First-principles data

Calculations on perovskite-type Rh3TmB with r2SCAN yield a reflectance at 450 nm of 63 %, a reflectance at 550 nm of 53 %, a reflectance at 633 nm of 54 % and a reflectance at 650 nm of 54 %. With r2SCAN, we obtain for Sc2GeN (space group R-3m) an E_f of -1.42 eV/atom. With r2SCAN+rVV10, we obtain for RbGeBr2F (space group P21/m) an E_f of -1.63 eV/atom. With r2SCAN+rVV10, we obtain for non-crystalline Ta0.59Y0.35Ti0.06O2.12 (remark: a learned potential made the glass; this method failed its lab check; its conductivities tend to be low) an Allen-Feldman thermal conductivity at 300 K of 0.773 W/(m·K) and a Dth at 300 K of 0.328 mm²/s. With r2SCAN, we obtain for ordered Hf0.25Zr0.75N (110) (space group P4/mmm, tetragonal) (film 4.5 angstroms in thickness) a vacuum work function of 2.72 eV. Calculations on ZrVB4 (space group P6/mmm) with r2SCAN yield a stiffness coefficient c11 of 613 GPa, a stiffness coefficient c12 of 86.2 GPa, a stiffness coefficient c13 of 132 GPa, a stiffness coefficient c33 of 458 GPa and a stiffness coefficient c44 of 249 GPa. With HSE06+D3(BJ), we obtain for TaHfVS6 (space group R-3, rhombohedral) (R-3 chemical order, 100% hetero-pairs) a total magnetic moment per atom of 0.22 μ_B/atom. Calculations on orthorhombic strontium cerate with r2SCAN shifted to the HSE06 gap yield a refractive index extrapolated to infinite wavelength of 2.03, an ion-clamped dielectric constant of 4.11, a refractive index at 589 nm of 2.08, a birefringence Δn at long wavelengths of 0.020, a birefringence at 589 nm of 0.021 and an Abbe number of 25. Calculations on Mg2GeSe4 (space group Fd-3m) (at 1.5 GPa) with PET-MAD-S 1.6 (machine-learned potential) yield a lowest zone-centre optic mode frequency (negative when imaginary) of 65.06 cm⁻¹. With r2SCAN+rVV10 with HSE06 band edges, we obtain for a Sn_In center in AlGaInSb3 (space group Imm2, orthorhombic) (defect formation energy minimized over growth conditions) a ΔHf (EF = E_VBM + Eg/2) of 0.30 eV. Calculations on La2Be2O5 (space group C2/c) with r2SCAN yield an energy above the hull (EAH) of 10 meV/atom, a cohesive energy per atom of 6.66 eV/atom and a volumetric mass density of 6.07 g cm⁻³. Measurements on it find a density of 6.061 g/cm³ (monoclinic, single crystal, X-ray density, X-ray diffraction). With r2SCAN, we obtain for Pb3CuZr5 (space group P63/mcm, hexagonal) a Zr–Cu nearest-neighbor distance of 2.69 angstrom, a NN Zr–Zr separation of 2.97 angstrom and a Zr–Pb nearest-neighbor distance of 2.99 angstrom. With r2SCAN, we obtain for Au2Bi on GaAs(110) an interfacial energy σ of 0.64 J/m². Calculations on Ga3Pd2 (space group P-3m1, trigonal) with r2SCAN yield a worst-axis ρ0λ of 20.1 ×10⁻¹⁶ Ω m². With HSE06, we obtain for PaNa2Cl6 (space group P42/mnm, tetragonal) a calculated electronic band gap of 3.46 eV. With mBEEF, we obtain for CsKTe (space group F-43m) an E_f of -1.17 eV/atom. With HSE03, we obtain for PtIr3 (space group R-3m, rhombohedral) a calculated electronic band gap of 0.00 eV. With HSE06+D3(BJ), we obtain for C13H17F2N5O2Pt (space group P-1, triclinic) a calculated electronic band gap of 2.63 eV. With r2SCAN+rVV10, we obtain for double perovskite Cs2BiCuCl6 (space group Fm-3m) an average volume per atom of 28.2 Å^3/atom. Calculations on a ZrB2 contact on InP(001) with r2SCAN yield an interfacial energy σ of 1.48 J/m². Calculations on AlPd6V (space group P4/mmm, tetragonal) with r2SCAN yield a logarithmic volume derivative of the magnetic moment of 1.93 and a bulk modulus B of 186 GPa. With r2SCAN+rVV10, we obtain for TaTe2 (space group R3m) a maximum integrated spin magnetization within an atomic sphere of 0.46 μ_B. With r2SCAN+U, we obtain for a random alloy of Fe0.25Ni0.75Ta2O6 (space group P42/mnm, tetragonal) an average volume per atom of 11.4 Å^3/atom. Calculations on CuScY (space group Pnma, orthorhombic) with r2SCAN yield an interband part of Im ε(ω) at a photon energy of 0.5 eV of 49, an interband part of Im ε(ω) at a photon energy of 0.75 eV of 35, an interband part of Im ε(ω) at a photon energy of 1 eV of 31, an interband part of Im ε(ω) at a photon energy of 1.25 eV of 28, an interband part of Im ε(ω) at a photon energy of 1.5 eV of 27 and an interband part of Im ε(ω) at a photon energy of 2 eV of 16. With r2SCAN, we obtain for BaZn2Al2 (space group I4/mmm) a reflectance at 450 nm of 53 %, a reflectance at 550 nm of 57 %, a reflectance at 633 nm of 55 % and a reflectance at 650 nm of 56 %. Calculations on InNbTe2O8 (space group Pca21, orthorhombic) with r2SCAN yield a largest electro-optic tensor element rij of 11.1 pm/V, a (n³r)_max of 122 pm/V and a maximum electro-optic figure of merit n³r/ε (ε along the field) of 3.36 pm/V. With HSE06, we obtain for AlCu2Mo (space group Cmmm, orthorhombic) an average volume per atom of 13.2 Å^3/atom. With r2SCAN+rVV10, we obtain for AgErTe2 (space group P-421m, tetragonal) an energy offset between the first and second valence bands of 0.16 eV. Calculations on WNbZrN5 (space group Pnma, orthorhombic) with r2SCAN yield an average volume per atom of 12.5 Å^3/atom. With r2SCAN, we obtain for CuAu2Zn4 (space group R-3m) a real part ε1 of the complex permittivity for 633 nm light of -22 and an imaginary part of the dielectric function at 633 nm of 7.7. With r2SCAN, we obtain for KGa(SeO4)2 (space group C2/m) an energy above the hull (EAH) of 0.0 meV/atom, a cohesive energy per atom of 3.85 eV/atom and a volumetric mass density of 3.75 g cm⁻³. With r2SCAN+rVV10, we obtain for Be2ZnSe3 (space group I-4m2, tetragonal) a total magnetic moment per atom of 0.00 μ_B/atom.